1. tetragonal ordered Mg0.5Cd0.5S (P-4m2, no. 115), (100) surface plane, thickness t = 10.2 Å: DFT-r2SCAN surface electron affinity (EA) 3.7 eV
2. TiCo4Ga3 (I4/mmm): DFT-r2SCAN ⟨ε2^inter⟩ (800–2500 nm) 17
3. monoclinic TaNbO5 (Cc, no. 9): DFT-r2SCAN bulk modulus 113 GPa
4. WN(10-10) [P-6m2] on top of HgCdTe2(001) [P-4m2] [zincblende (100)]: r2SCAN+rVV10 minimum distance across the interface d_min 3.42 Å, interface dipole (ID) 0.09 eV
5. K2PtNp3O12 (R-3m): DFT-r2SCAN nearest-neighbour Pt–O distance 1.98 Å, nearest-neighbour Np–O distance 1.99 Å, nearest-neighbour K–O distance 3.14 Å
6. tetragonal Y2Pt5Si2 (P4/mmm, no. 123): HSEsol atomic volume 17 Å³/atom
7. orthorhombic MoF5 (Pbcm, no. 57): r2SCAN+U+rVV10 elastic tensor component C11 19.4 GPa, elastic tensor component C12 10.0 GPa, elastic tensor component C13 11.1 GPa, elastic tensor component C22 21.7 GPa, elastic tensor component C23 12.7 GPa, elastic tensor component C33 36.7 GPa
8. monoclinic La2Pt2Au3 (C2/m, no. 12): DFT-r2SCAN computed band gap including spin-orbit coupling 0.00 eV